CsErP2O7 in P21/c, at 300 K / r2SCAN / cubic forces at classical thermal displacements percent of harmonic 13
AlCaO6ScSi in No. 14, at 300 K / r2SCAN / cubic forces at classical thermal displacements percent of harmonic 14 / four phonon percent of heat carrying phonons scattering 9 / tunnelling percent of conductivity 14
Al2O6W in No. 162, at 600 K / r2SCAN / cubic forces at classical thermal displacements percent of harmonic 16 / four phonon percent of heat carrying phonons scattering 5 / tunnelling percent of conductivity 7
Ba2O6PtTi in No. 225, at 600 K / r2SCAN / cubic forces at classical thermal displacements percent of harmonic 22 / four phonon percent of heat carrying phonons scattering 9 / tunnelling percent of conductivity 16
CoCuGaO4 in No. 74, at 600 K / r2SCAN+U / cubic forces at classical thermal displacements percent of harmonic 23 / four phonon percent of heat carrying phonons scattering 7 / tunnelling percent of conductivity 4
BiCa2NSr in No. 123, at 300 K / r2SCAN+rVV10 / cubic forces at classical thermal displacements percent of harmonic 14 / four phonon percent of heat carrying phonons scattering 10 / tunnelling percent of conductivity 3
V(PO4)F in C2/c, at 600 K / r2SCAN+U / cubic forces at classical thermal displacements percent of harmonic 20 / four phonon percent of heat carrying phonons scattering 17 / tunnelling percent of conductivity 17
Dy2O2S in P-3m1, at 300 K / r2SCAN / cubic forces at classical thermal displacements percent of harmonic 14 / four phonon percent of heat carrying phonons scattering 4 / tunnelling percent of conductivity 1